- BaAu3Sb in Cmcm: r2SCAN+rVV10 cell volume V (Z = 4) 501.2 Å³
- BaLaZn2Si2 in C2/m: r²SCAN cell volume V 295.4 Å³, number of formula units Z 2, volume per atom 24.61 Å³
- Cu2Ti5O11 in P1: r2SCAN+U cell volume V 466.9 Å³, number of formula units Z 2
- indium mononitride in F-43m: GFN1-xTB (tight binding) cell volume V 139.3 Å³, number of formula units Z 4
- La6AlSb2 in P-62m: r2SCAN+D3(BJ) cell volume V (9 atoms) 287.7 Å³, volume per atom 31.97 Å³
- Ga3In2Sb5 in R3m: PBEsol cell volume V (hexagonal axes) 929.0 Å³, number of atoms in the cell 30
- Hf2VPt in P4/mmm: r²SCAN cell volume V 72.28 Å³, number of atoms in the cell 4, volume per atom 18.07 Å³
- rock salt yttrium monobismuthide in Fm-3m: r2SCAN+rVV10 cell volume V 249.2 Å³, number of formula units Z 4, volume per atom 31.15 Å³
- AuBiO4 in I-4: HSE06 cell volume V (12 atoms) 196.9 Å³
- aluminium monoselenide in Pnnm: PBEsol cell volume V 208.9 Å³, number of atoms in the cell 8, volume per atom 26.11 Å³
- Y2InSi2 in Pbam: r²SCAN cell volume V 440.0 Å³, number of atoms in the cell 20, volume per atom 22.00 Å³
- ordered Ta0.5Nb0.5Pt2 in P-3m1: PET-OMat-S (machine-learned potential) cell volume V (12 atoms) 201.9 Å³, volume per atom 16.83 Å³
- InGa3V4O16 in C2: HSE06 cell volume V 477.6 Å³, number of atoms in the cell 48
- indium(II) sulfide in P-6m2: PBE+D3(BJ) cell volume V 209.4 Å³, number of formula units Z 4
- LaNiCuSi2 in I-4m2: LDA cell volume V (10 atoms) 158.8 Å³, volume per atom 15.88 Å³
- Tl2GeClBr3 in Immm: rev-vdW-DF2 cell volume V (14 atoms) 470.2 Å³
- stannous telluride in P63/mmc: PBEsol cell volume V 156.2 Å³, number of formula units Z 2
- ordered MgSe0.4Te0.6 in I-4m2: MACE-MPA-0 (machine-learned potential) cell volume V (20 atoms) 623.7 Å³, volume per atom 31.18 Å³
- Mg7MoBe8Si16P32 in I-4: r²SCAN cell volume V 2392 Å³, number of formula units Z 2
- RuNiAl2 in Cmmm: PET-MAD-S 1.6 (machine-learned potential) cell volume V 200.9 Å³, number of atoms in the cell 16
- CoFe in C2/m: SevenNet-0 (machine-learned potential) cell volume V (16 atoms) 183.3 Å³
- PtNi3Si4 in Cmc21: WC cell volume V (Z = 4) 409.0 Å³, volume per atom 12.78 Å³
- Mg3Cd2HgTe6 in Cm: r²SCAN cell volume V 829.3 Å³, number of atoms in the cell 24
- LiCuSc2S4 in I-42m: SevenNet-0 (machine-learned potential) cell volume V (16 atoms) 357.1 Å³